Computed values

compound, symmetry, case, functional, lowest zone-center optical phonon frequency (negative if imaginary) [cm^-1]
SnHf2S2Se4, P3m1, -1.5% biaxial strain in the (0001) plane, PET-OMAD-S+D3(BJ) (machine-learned potential), 25.36
AgRb5O2Te, P4/mmm, -, SevenNet-l3i5 (machine-learned potential), 36.80